{"formula": "Ag2CuNpO6", "sg": "C2/m", "xc": "r2SCAN+U", "ρλ product along the least favorable axis [×10⁻¹⁶ Ω m²]": 72.8, "spin polarisation of the current [%]": 85}
{"formula": "hexagonal Ba₂Ca₃Al₃Ge₄", "sg": "P6̄2m", "xc": "r2SCAN", "ρλ product along the least favorable axis [×10⁻¹⁶ Ω m²]": 66.2}
{"formula": "tetragonal Ni₄PdAl₅", "sg": "P4/mmm", "xc": "r2SCAN", "ρλ product along the least favorable axis [×10⁻¹⁶ Ω m²]": 9.73}
{"formula": "hexagonal Ti₆VBi₂", "sg": "P6̄2m", "xc": "r2SCAN", "ρλ product along the least favorable axis [×10⁻¹⁶ Ω m²]": 38.6}
{"formula": "orthorhombic Tm₂Co₂Al", "sg": "Immm", "xc": "r2SCAN", "ρλ product along the least favorable axis [×10⁻¹⁶ Ω m²]": 25.0}
{"formula": "trigonal Sc₂Pt₄InAl", "sg": "P3̄m1", "xc": "r2SCAN", "ρλ product along the least favorable axis [×10⁻¹⁶ Ω m²]": 18.1}
{"formula": "orthorhombic SrCu₄Si₂", "sg": "Cmmm", "xc": "r2SCAN", "ρλ product along the least favorable axis [×10⁻¹⁶ Ω m²]": 12.0}
{"formula": "La2Ni3Zn2", "sg": "C2/m", "xc": "r2SCAN", "ρλ product along the least favorable axis [×10⁻¹⁶ Ω m²]": 23.1}
{"formula": "Mn2Co2Al7", "sg": "C2/m", "xc": "r2SCAN", "ρλ product along the least favorable axis [×10⁻¹⁶ Ω m²]": 58.2}
{"formula": "orthorhombic KGaSnTe₃", "sg": "Cmcm", "xc": "r2SCAN+rVV10", "ρλ product along the least favorable axis [×10⁻¹⁶ Ω m²]": 990}
{"formula": "hexagonal Ag₃In", "sg": "P6₃/mmc", "xc": "r2SCAN", "ρλ product along the least favorable axis [×10⁻¹⁶ Ω m²]": 10.4}
{"formula": "trigonal CaLaNi₂P₂", "sg": "P3̄m1", "xc": "r2SCAN", "ρλ product along the least favorable axis [×10⁻¹⁶ Ω m²]": 365}
{"formula": "tetragonal BaNi₂As₂", "sg": "I4/mmm", "xc": "r2SCAN", "ρλ product along the least favorable axis [×10⁻¹⁶ Ω m²]": 30.0}
{"formula": "trigonal PtB", "sg": "P3̄m1", "xc": "r2SCAN", "ρλ product along the least favorable axis [×10⁻¹⁶ Ω m²]": 96.5}
{"formula": "orthorhombic Fe₂PdPt", "sg": "Cmmm", "xc": "r2SCAN", "ρλ product along the least favorable axis [×10⁻¹⁶ Ω m²]": 10.8, "spin polarisation of the current [%]": 41}
{"formula": "orthorhombic MgPt₄", "sg": "Imma", "xc": "r2SCAN", "ρλ product along the least favorable axis [×10⁻¹⁶ Ω m²]": 17.8}